Calculated properties

Within r2SCAN+rVV10, Mn3As2 (P42/nmc, tetragonal) is found to have a D_calc of 5.14 g/cm^3 and a cohesive energy of the solid of 3.69 eV per atom. YMnAsO (P4/nmm, tetragonal) was studied in DFT (r2SCAN), where its D_calc equals 5.67 g/cm^3, its decomposition energy (negative if stable) equals -71 meV per atom and its cohesive energy of the solid equals 5.42 eV per atom. Within r2SCAN+rVV10, LiVWO6 (Cm, monoclinic) is found to have a D_calc of 5.47 g/cm^3, a decomposition energy (negative if stable) of 22 meV per atom and a cohesive energy of the solid of 5.99 eV per atom. Within r2SCAN+rVV10, PrAcI6 (P-6, hexagonal) is found to have a D_calc of 5.80 g/cm^3 and a decomposition energy (negative if stable) of 20 meV per atom. K2CrCl4 (P4/mmm, tetragonal) was studied in r2SCAN+U+rVV10, where its D_calc equals 2.24 g/cm^3 and its decomposition energy (negative if stable) equals 21 meV per atom. Within r2SCAN+rVV10, KAgPdI6 (P-31c, trigonal) is found to have a D_calc of 5.29 g/cm^3, a decomposition energy (negative if stable) of 113 meV per atom and a cohesive energy of the solid of 2.34 eV per atom. Cr2OCl2 (C2/m, monoclinic) was studied in r2SCAN+U, where its D_calc equals 3.31 g/cm^3 and its decomposition energy (negative if stable) equals 178 meV per atom. Rb2SiBrF5 (P4/nmm, tetragonal) was studied in r2SCAN+rVV10, where its D_calc equals 3.36 g/cm^3 and its cohesive energy of the solid equals 4.47 eV per atom. Rb2BaW2O8 (C2/c) was studied in DFT (r2SCAN), where its D_calc equals 5.56 g/cm^3, its decomposition energy (negative if stable) equals -6 meV per atom and its cohesive energy of the solid equals 5.85 eV per atom. Pd4Au3Hg (Im-3m, cubic) was studied in DFT (r2SCAN), where its D_calc equals 15.25 g/cm^3, its decomposition energy (negative if stable) equals -17 meV per atom, its cohesive energy of the solid equals 3.55 eV per atom and its Fermi-level density of states equals 0.23 per eV per atom. CoWI5 (Ama2) was studied in r2SCAN+U+rVV10, where its D_calc equals 5.31 g/cm^3 and its decomposition energy (negative if stable) equals 45 meV per atom. Within DFT (r2SCAN), CaNbN2 (R-3m) is found to have a D_calc of 5.52 g/cm^3, a decomposition energy (negative if stable) of 15 meV per atom and a Fermi-level density of states of 0.41 per eV per atom. Within DFT (PBE), MgO (Pm-3n) (-2% biaxial strain in the (001) plane) is found to have a D_calc of 2.321 g/cm^3, an average nearest-neighbor distance of 1.966 Å, a smallest first-neighbour distance of oxygen of 1.961 Å, a longest O–neighbour distance in the first coordination sphere of 1.977 Å and a lattice strain Δd/d_0 of the (001) planes of 1.132 %. Experiment gives unstrained MgO (periclase, Fm-3m) a density of 3.58 g/cm³ (298 K). ZnGeBr2F2 (C2, monoclinic) was studied in r2SCAN+rVV10, where its D_calc equals 3.85 g/cm^3 and its cohesive energy of the solid equals 3.29 eV per atom. Within DFT (r2SCAN), Mg3Rh (C2/m, monoclinic) is found to have a D_calc of 4.03 g/cm^3, a cohesive energy of the solid of 2.98 eV per atom and a Fermi-level density of states of 0.328 per eV per atom. PbHgSb2Te4 (R-3m, rhombohedral) was studied in r2SCAN+rVV10, where its D_calc equals 7.54 g/cm^3, its cohesive energy of the solid equals 2.60 eV per atom and its Fermi-level density of states equals 0.012 per eV per atom. Hf3Co8Ni12B6 (Fm-3m, cubic) was studied in DFT (r2SCAN), where its D_calc equals 10.00 g/cm^3, its decomposition energy (negative if stable) equals 52 meV per atom, its cohesive energy of the solid equals 5.52 eV per atom and its Fermi-level density of states equals 0.58 per eV per atom. KNb2F6 (Cc, monoclinic) was studied in DFT (r2SCAN), where its D_calc equals 4.60 g/cm^3, its decomposition energy (negative if stable) equals 141 meV per atom and its cohesive energy of the solid equals 5.03 eV per atom. Within DFT (r2SCAN), HfCo3B (Pm-3m) is found to have a D_calc of 10.73 g/cm^3, a cohesive energy of the solid of 5.65 eV per atom and a Fermi-level density of states of 0.25 per eV per atom. Within r2SCAN+rVV10, LiAgCl2 (P4/mmm, tetragonal) is found to have a D_calc of 3.95 g/cm^3, a decomposition energy (negative if stable) of 44 meV per atom and a cohesive energy of the solid of 3.21 eV per atom. Nd2ZnGa (P4/mmm, tetragonal) was studied in DFT (r2SCAN), where its D_calc equals 7.02 g/cm^3, its decomposition energy (negative if stable) equals 39 meV per atom and its Fermi-level density of states equals 0.93 per eV per atom. Within r2SCAN+rVV10, Mn2TlAsTe (Cmcm) is found to have a D_calc of 6.74 g/cm^3 and a cohesive energy of the solid of 3.37 eV per atom. Cu3V4S8 (Cm, monoclinic) was studied in DFT (r2SCAN), where its D_calc equals 4.28 g/cm^3, its decomposition energy (negative if stable) equals 73 meV per atom and its cohesive energy of the solid equals 4.52 eV per atom. ThFeC (P42/mmc) was studied in DFT (r2SCAN), where its D_calc equals 9.52 g/cm^3 and its Fermi-level density of states equals 0.61 per eV per atom.